epsilon-TiH2 (I4/mmm) by DFT (r2SCAN) -> wavenumber of the lowest-lying optical phonon at the Brillouin zone centre (negative if imaginary) 1088 1/cm
ScPtAl (P6<sub>3</sub>/mmc) by DFT (r2SCAN) -> density ρ 8.62 g/cm3, E<sub>compound</sub> − E<sub>competing</sub> phases 71 meV/atom, E<sub>coh</sub> per atom 5.59 eV/atom, Fermi-level density of states 0.39 per eV per atom